CdI2-type MgI2 in P-3m1, at 300 K
functional: r2SCAN+rVV10
percentage ratio of third-order to harmonic forces under classical thermal sampling: 21
% of heat-carrying phonon scattering from 4ph processes: 11
wave-like tunneling share of κ_L in percent: 3

mercury(II) orthoborate (Hg3(BO3)2) in R-3c, No. 167, temperature: 300 K
functional: r2SCAN+rVV10
percentage ratio of third-order to harmonic forces under classical thermal sampling: 15
% of heat-carrying phonon scattering from 4ph processes: 21
wave-like tunneling share of κ_L in percent: 15